vdW-DF-C09 gives rhombohedral Ta5AlSiC3 in R3m, rhombohedral a cell volume V (hexagonal axes, 30 atoms) of 400.8 Å³ and a volume per atom of 13.36 Å³.
r2SCAN+SOC gives orthorhombic ThPt2Si2 in Fmmm, orthorhombic a cell volume V of 358.4 Å³, a number of formula units Z of 4 and a volume per atom of 17.92 Å³.
r2SCAN meta-GGA predicts that Ca2Cu3Al9 in C2/c has a cell volume V (Z = 4) of 943.0 Å³.
r2SCAN meta-GGA predicts that wolframite-type scandium orthotantalate has a cell volume V (12 atoms) of 139.7 Å³.